At the r2SCAN level, Nb6WRh in Pm-3 shows an a of 5.182 Å.
According to r2SCAN, Al incorporated on the Zn sublattice (Al_Zn) (site 2 of 2) in MgRh5Zn4 in P4/mmm (1 in 16) has an a of 3.005 Å, a c of 15.03 Å, a ⟨d⟩ from the doped site to its 8 NNs of 2.572 Å and a ΔV/V (per-atom volumes) of -0.076 %.
According to r2SCAN, Ba2Ag2S2Se in C2/m has an a of 14.89 Å, a b lattice parameter of 4.462 Å, a c of 6.312 Å, a ρ_calc of 5.259 g/cc, an average distance from each atom to its closest neighbor of 2.733 Å and a lattice angle β of the conventional cell of 107.5 degrees.
At the r2SCAN level, RuRhPt4Al6 in I4/mmm shows an a of 4.180 Å, a c of 19.30 Å, a ρ_calc of 11.29 g/cc and an average distance from each atom to its closest neighbor of 2.574 Å.